Within r²SCAN+rVV10, C7H3OClF2 in P-1 is found to have a stiffness matrix element C$_{24}$ of 2.2 GPa, a stiffness matrix element C$_{25}$ of 0.2 GPa, a stiffness matrix element C$_{26}$ of 0.3 GPa, a stiffness matrix element C$_{34}$ of -7.3 GPa, a stiffness matrix element C$_{35}$ of -1.7 GPa and a stiffness matrix element C$_{36}$ of 0.4 GPa.

Within r²SCAN + spin-orbit coupling, n-type carriers in niobium pentoxide in P2$_1$/m is found to have a Seebeck coefficient α for a doping density of 1e+18/cm³ at 300 K of -614 μV/K, a Seebeck coefficient α for a doping density of 1e+19/cm³ at 300 K of -416 μV/K, a Seebeck coefficient α for a doping density of 1e+20/cm³ at 300 K of -224 μV/K and a Seebeck coefficient α for a doping density of 1e+21/cm³ at 300 K of -64 μV/K.

Within r²SCAN with HSE06's opening, amorphous SiO2/largely crystalline HfO2 with an oxide layer of 50% Be and 50% Sn (remark: a learned potential made the glass) is found to have a theoretical VBM-to-CBM gap of the slab of 3.864 eV.

Within r2SCAN meta-GGA, PtVZr$_2$N in P4/mmm is found to have a magnetization M of 0.00 Bohr magnetons per atom.

Within r2SCAN meta-GGA, Mo6GaGe in Pm-3 is found to have an average Bader volume of Mo of 15.2 Å^3, an average Bader volume of Ga of 13.5 Å^3 and an average Bader volume of Ge of 15.4 Å^3.

Within r2SCAN meta-GGA, Sn$_5$Au$_4$Ca in Immm is found to have a Ca-3d N(E$_F$) per eV per Ca atom of 0.32, an Au-5d N(E$_F$) per eV per Au atom of 0.080, a Sn-5s N(E$_F$) per eV per Sn atom of 0.066 and a Sn-5p N(E$_F$) per eV per Sn atom of 0.49.

Co$_4$YB in P6/mmm was studied in r2SCAN meta-GGA, where its frequency-pressure slope of the highest phonon mode equals 5.8 cm-1/GPa, its mode Grüneisen parameter γ of the highest optical phonon equals 1.54, its lowest mode Grüneisen parameter γ$_i$, excluding modes below 50 cm-1 equals 0.0 and its elastic bulk modulus equals 164 GPa.

Zr$_5$B$_2$Te in I4/mcm was studied in r2SCAN meta-GGA, where its Te 5p PDOS per atom integrated over occupied states equals 4.1 and its DOS-weighted average of E − E$_F$ over occupied Te 5p states equals -4.98 eV.

CrBr2Cl in C2/m was studied in r²SCAN+U+rVV10, where its formation energy relative to the convex hull equals 5 meV per atom and its ρ$_{calc}$ equals 4.02 g cm⁻³.

Within r²SCAN+rVV10 with HSE06 band edges, a W substitutional on Ta in TaCuRb$_2$Se$_4$ in Fddd (in the growth environment that most promotes this defect) is found to have a formation energy for E$_F$ in the middle of the band gap of 0.56 eV.

Within r2SCAN meta-GGA, CsTaB2O6 in Pmn21 (remark: signs depend on the cell's orientation) is found to have a SHG coefficient d$_{33}$ of 0.63 pm/V, a SHG coefficient d$_{31}$ of 0.20 pm/V and a SHG coefficient d$_{32}$ of -0.18 pm/V.

Within r2SCAN meta-GGA, a sheet of MgSi12 is found to have an E$_{form}$ of 0.61 eV per atom.

Within r²SCAN+rVV10 shifted to the HSE06 gap, Ba3CeZrS6 in R-3c is found to have a theoretical energy difference ΔE (absorption onset minus band gap) of 0.04 eV, a direct-transition absorption onset at α = 10 × 10⁴ cm⁻¹ of 0.84 eV and an ideal solar cell efficiency for a 0.5 μm thick absorber with direct absorption only of 24.1 %.

The Ge 3d5/2 XPS peak of thortveitite-type indium germanate in C2/m was studied in HSE06 hybrid DFT, where its binding energy with respect to the top of the valence band equals 28.03 eV.

CsHg2InI4 in P1 was studied in r²SCAN+rVV10, where its ⟨q$_{Bader}$⟩(Cs) equals 0.84 e, its ⟨q$_{Bader}$⟩(Hg) equals -0.03 e, its ⟨q$_{Bader}$⟩(In) equals 1.13 e and its ⟨q$_{Bader}$⟩(I) equals -0.47 e.

Na$_2$Cs$_3$Cl$_3$IBr in I$\bar{4}$m2 was studied in HSE06 hybrid DFT, where its ρ$_{calc}$ equals 2.968 g cm⁻³, its avg. NN distance r$_{NN}$ equals 3.026 angstrom, its lattice constant a equals 5.508 angstrom, its unit cell dimension c equals 27.95 angstrom and its average Na-site bond length (first coordination sphere) equals 2.611 angstrom.

Within r2SCAN meta-GGA, Na$_4$Cs$_4$Sb(110) in I4/m is found to have a work function φ of 1.84 eV.

Within GAM, NaCl-type zinc polonide is found to have an average DOS within approximately ±0.2 eV of the Fermi level of 0.705 states/eV per atom, a ⟨v$_F$⟩ of 5.778 10⁵ m/s, a Voigt–Reuss–Hill shear modulus of 9.95 GPa, a polycrystalline Young's modulus (Hill) of 26.85 GPa, an energy difference ΔE with respect to the zincblende phase of 335.4 meV per atom and a Voigt-Reuss-Hill Poisson ratio ν$_{VRH}$ of 0.349.

Within r²SCAN+rVV10 shifted to the HSE06 gap, CeNa$_2$Cs$_3$Br$_9$ in P$\bar{3}$m1 is found to have a theoretical energy difference ΔE (absorption onset minus band gap) of 0.19 eV, a direct-transition absorption onset at α = 10 × 10⁴ cm⁻¹ of 2.25 eV, an α$_{direct}$ at λ = 589 nm of 1.5 per μm and an ideal solar cell efficiency for a 0.5 μm thick absorber with direct absorption only of 24.0 %.

Ba2Al3Ge in Pmm2 was studied in r2SCAN meta-GGA, where its ħω_p (intraband, unscreened) equals 2.44 eV, its minimum unscreened ħω_p over polarizations equals 2.18 eV, its lowest plasmon energy ħω_pl equals 10.63 eV, its absorptance averaged over the solar spectrum in the opaque limit equals 58 %, its luminous transmittance of a 10 nm thick film equals 34 % and its hyperbolic bandwidth equals 0.00 eV.

Within r²SCAN + spin-orbit coupling, antimony selenide in Fdd2 (remark: The undoped crystal's own electrons and holes change the coefficient by 10 μV/K or more up to 10¹⁸ per cm³ at 300 K, up to 10¹⁹ at 600 K and up to 10²⁰ at 900 K, and the second set's often at heavier doping and lower temperature too. Those values, of which some even have their sign reversed, hang on the gap, and on giving electrons and holes the same relaxation time. r2SCAN usually makes a gap too narrow. HSE06 gives these bands a gap of 0.39 eV) is found to have an intrinsic S at T = 300 K (DOS scattering model) of -159 μV/K, an intrinsic S at T = 600 K (DOS scattering model) of -93 μV/K and an intrinsic S at T = 900 K (DOS scattering model) of -70 μV/K.

C$_{20}$H$_{10}$N$_2$ in P$\bar{1}$ (P = 3 GPa) was studied in rVV10, where its min. optical phonon freq. at Γ (imag. as negative) equals 57.27 cm⁻¹.

NiNbGe in I4/mmm was studied in r2SCAN meta-GGA, where its E$_{form}$ equals -0.49 eV per atom.

Within r2SCAN meta-GGA, BeNi$_2$Si$_2$ in P$\bar{3}$m1 is found to have a magnetization M of 0.00 Bohr magnetons per atom.

AgTi4(PO4)6 in P-1 was studied in r2SCAN meta-GGA, where its modulus of rigidity equals 44.0 GPa, its Young's modulus E equals 109 GPa, its transverse contraction ratio equals 0.24, its ρ$_{calc}$ equals 3.21 g cm⁻³, its bulk modulus under hydrostatic loading equals 67.7 GPa and its Ranganathan–Ostoja-Starzewski anisotropy index equals 1.2.

A Cd substitutional on In in In$_3$Ru$_2$Sc$_3$ in P$\bar{6}$2m (sublattice concentration 1/9) was studied in MACE-MPA-0 (machine-learned potential), where its energy of substitution equals 0.29 eV.

C$_{18}$H$_8$N$_4$Se$_2$Te$_2$ in P$\bar{1}$ was studied in r²SCAN+rVV10, where its bulk modulus equals 16 GPa.

Within HSE06 hybrid DFT, an O monovacancy complexed with a Si substitutional on Y in cubic yttrium oxide in Ia$\bar{3}$ is found to have a metastable (+/0) donor level above the valence band of 4.64 eV, a metastable (+/0) donor level below the conduction band of 1.01 eV, a metastable (0/-) acceptor level above the valence band of 4.43 eV, a metastable (0/-) acceptor level below the conduction band of 1.23 eV, a metastable (-/2-) double acceptor level above the valence band of 5.24 eV and a metastable (-/2-) double acceptor level below the conduction band of 0.42 eV.

Within r2SCAN meta-GGA, gallium tantalate in Cmmm (at 300 kelvin) is found to have a lattice thermal conductivity κ$_L$ in the a direction of 14 W/m-K, a lattice contribution to the b-axis thermal conductivity of 6.9 W/m-K and a lattice thermal conductivity κ$_l$ in the c direction of 23 W/m-K.

V$_2$Ca$_4$O$_9$ in P$\bar{1}$ was studied in r²SCAN+U, where its modulus of rigidity equals 30 GPa and its Young's modulus E equals 77 GPa.

Fe5Co3 in R-3m was studied in r2SCAN meta-GGA, where its modulus of rigidity equals 121 GPa, its Young's modulus E equals 304 GPa, its transverse contraction ratio equals 0.25, its ρ$_{calc}$ equals 8.31 g cm⁻³, its bulk modulus under hydrostatic loading equals 206 GPa and its Ranganathan–Ostoja-Starzewski anisotropy index equals 0.35.

Within r²SCAN+U, NpGaPbCl$_6$ in P$\bar{3}$1c is found to have an atomic volume of 32.6 A^3/atom.